Computed values

- zinc metasilicate in R3c: MACE-MPA-0+D3(BJ) (machine-learned potential) unit cell volume (hexagonal axes) 256.6 Å³, number of atoms in the cell 30
- AgAcO$_{2}$ in R$\bar{3}$m: r2SCAN unit cell volume (hexagonal axes, 12 atoms) 254.6 Å³
- Ba2Pd2Ge in Fdd2: r2SCAN unit cell volume 1052 Å³, number of formula units Z 8
- Sr$_{2}$Rh$_{3}$Ir$_{2}$B$_{4}$ in Fddd: r2SCAN unit cell volume 1257 Å³, number of formula units Z 8, volume per atom 14.28 Å³
- BiAu$_{3}$O$_{6}$ in R3m: r2SCAN unit cell volume (hexagonal axes) 492.9 Å³, number of formula units Z 3
- NaLi2Te3 in P-62m: LDA unit cell volume (12 atoms) 316.0 Å³, volume per atom 26.33 Å³
- LaAgIn$_{2}$Al in I$\bar{4}$m2: BEEF-vdW unit cell volume 250.9 Å³, number of formula units Z 2
- UZr$_{2}$C$_{3}$ in Fddd: r2SCAN unit cell volume (96 atoms) 1328 Å³, volume per atom 13.83 Å³
- Sr$_{3}$BAsO$_{3}$ in P6$_{3}$/mmc: PBEsol unit cell volume 306.9 Å³, number of formula units Z 2
- PtAg in P63/mmc: SG4 unit cell volume 62.33 Å³, number of formula units Z 2, volume per atom 15.58 Å³
- TlRa$_{2}$LaCu$_{2}$O$_{7}$ in Pmm2: r2SCAN unit cell volume 203.5 Å³, number of formula units Z 1
- LiSrAl$_{3}$P$_{4}$ in P$\bar{4}$3m: PBEsol unit cell volume 199.9 Å³, number of formula units Z 1, volume per atom 22.21 Å³